Computed values

When LaMoO4 (Cmcm, No. 63) is calculated with r2SCAN+U shifted to the HSE06 gap, the static index of refraction (electronic only) is 2.12, the high-frequency dielectric constant ε∞ is 4.51, the 589 nm refractive index is 2.23, the static electronic birefringence is 0.080, the birefringence at 589 nm is 0.067 and the direct-transition absorption onset at α = 1 × 10⁴ cm⁻¹ is 2.21 eV. When magnesium hexafluorostannate (MgSnF6) (R-3, No. 148) (T = 300 K) is calculated with r2SCAN, the lattice thermal conductivity along the a axis within a single 100 nm grain is 4.4 W/(m K), the intragranular κ_lat along the b axis (grain size 100 nm) is 4.4 W/(m K) and the c-axis lattice thermal conductivity of a single 100 nm grain is 5.8 W/(m K). When BCu2GaS4 (I-42m, No. 121) is calculated with LDA, the average volume per atom is 15.6 Å^3/atom. We ran r2SCAN+U on Ba3Ta2MoO9 (P-3m1) and found that its absolute local spin moment on Mo including SOC is 1.57 μB and its net μ_spin (SOC) is 2.02 μB per formula unit. We ran r2SCAN on Ga3V2 (P4/m, No. 83) and found that its electric field gradient (EFG) Vzz at vanadium nuclei is -1.01 ×10²¹ V/m², its V quadrupolar asymmetry parameter ηQ is 0.01, its magnitude of the V quadrupole coupling constant is 1.27 MHz and its highest zero-field quadrupole resonance frequency of the V nuclei is 0.272 MHz. We ran HSE06 on W on Ga's site in amorphous InGaZnO4 (remark: this method missed its lab check; a learned potential made the glass) and found that its SD of vertical charge transition level from E_VBM across defect sites (q: +2 → +3) is 0.15 eV. When non-crystalline Te77As13Sb10 is calculated with r2SCAN+rVV10, the density (d) is 5.695 g/cm³, the mean coordination is 2.420, the average bond length d_avg is 2.806 angstrom and the ΔE_form is 0.090 eV per atom. We ran r2SCAN on Mn8Sc3W (P1, No. 1) and found that its ρλ along the worst axis is 57.0 ×10⁻¹⁶ Ω m². We ran r2SCAN on Cl3K2N3O6Pt (P21/m, No. 11) and found that its r2SCAN-calculated gap in the absence of spin-orbit effects is 3.11 eV. When the F-43m GaN(110)/Pnma GeSe(100) heterojunction is calculated with r2SCAN+rVV10 with HSE06 band edges, the valence band offset (film relative to the substrate) is -1.62 eV and the conduction band offset (film relative to the substrate) is 0.0482 eV. We ran HSE06 on Zr2NbIr2 (Immm) and found that its lowest zone-centre optic mode frequency (negative when imaginary) is 67.05 cm-1. When the (112) surface of Be2PoTe (P-4m2) is calculated with r2SCAN+rVV10, the surface energy is 0.52 J/m2. When V7W6 (10-11) (R-3m, No. 166) (t_film = 12.6 Å) is calculated with r2SCAN, the average nearest-neighbour interatomic distance is 2.517 angstrom, the film thickness t from the outermost nuclear positions is 11.95 angstrom and the smallest interatomic separation is 2.220 angstrom. When C2Nd2W (P42/mnm, No. 136) is calculated with r2SCAN (remark: metallic, and in good metals electrons carry most of the heat), the ratio of bulk modulus to shear modulus is 1.85, the longitudinal speed of sound is 5.05 km/s, the transverse acoustic velocity is 2.83 km/s, the average sound speed v_avg is 3.15 km/s, the Debye temp. is 361 K and the amorphous limit of the lattice thermal conductivity is 0.88 W/(m K). When Fe9(OH)27·5H2O (P1, No. 1) is calculated with r2SCAN+U (remark: the magnetic order is undecided), the highest magnetic moment on any atom is 4.05 μB, the magnetization is 0.09 T and the energy of the lowest non-ferromagnetic order relative to the ferromagnetic state is -111 meV per magnetic atom. When a (001)-cut slab of zinc tungsten oxide (ZnWO4) (~8 Å thick ({101} of the parent tetragonal lattice), outermost O replaced by Se) is calculated with PBEsol, the ionization potential is 5.71 eV.